Compound; Space group; System; Functional; Remark; Result
bilayer Ta2PdTe6; -; -; r²SCAN+rVV10; this method failed a lab check: work of separation; work of separation 0.351 J/m²
AgCl₈Mn₃; C2/m; -; DFT-HSE06; -; calculated band gap 0.6 eV
La₅Mo₄O₁₆; P1; -; r²SCAN+U and PBEsol+U; signs depend on the cell's orientation; "piezoelectric strain coefficient (d21) -0.2 pC/N; piezoelectric strain coefficient (d22) 1.0 pC/N; piezoelectric strain coefficient (d23) -0.7 pC/N; piezoelectric strain coefficient (d24) -4.0 pC/N; piezoelectric strain coefficient (d25) 2.4 pC/N; piezoelectric strain coefficient (d26) 0.6 pC/N"
Sr4NiO5; Pmmn; -; r²SCAN+U; -; volume 16 Å³/atom
H₁₃LiMg₄Os₂; P6₃/mmc; Li_Mg, crystallographic site 4f, x/a = 1/3, y/b = 2/3, z/c = 0.55; r²SCAN with HSE06 band edges; further charges may be stable; "transition level above valence band (+1/-1) 1.42 eV; transition level below conduction band (+1/-1) 3.17 eV"
CaN₂Sr; C2/m; -; DFT-r2SCAN; -; distance to the next valence band of its spin 0.10 eV
Si channel with an a-Hf₀.₉Zr₀.₁O₁.₇₁N₀.₁₉ dielectric; -; -; DFT-r2SCAN; "a learned potential made the glass; this method failed its lab check"; "insulator density 8.839 g/cm³; insulator's optical permittivity 4.448"
K₃Se₈U₃V; R3̄m; -; r²SCAN+rVV10; -; states at the Fermi level 0.24 per eV per atom
K2Ir(NH3)Cl5; Pnma; -; DFT-r2SCAN; -; "electrons per atom (filled shells, K 3p) 6.0; band centre from the valence band top (filled shells, K 3p) -12.96 eV; electrons per atom (filled shells, Ir 5d) 7.4; band centre from the valence band top (filled shells, Ir 5d) -1.98 eV; electrons per atom (filled shells, N 2p) 4.2; band centre from the valence band top (filled shells, N 2p) -7.29 eV"
CdHg6ZnS8; P-42m; neutral S vacancy (next to 3 Hg and 1 Zn), 32-atom cell, from the pure elements; DFT (LDA); doubtful: it includes the strain energy of another functional's geometry; formation energy 2.2 eV
Ca₃P₄Pt₂Zn₂; P3̄m1; -; DFT-r2SCAN; -; "field gradient Vzz (Zn) 1.10 ×10²¹ V/m²; field gradient's asymmetry (Zn) 0.00; quadrupole coupling size (Zn) 3.25 MHz; highest NQR line (Zn) 0.974 MHz"
Ta12Ni11B10; P-6m2; -; DFT-r2SCAN; -; volume 12 Å³/atom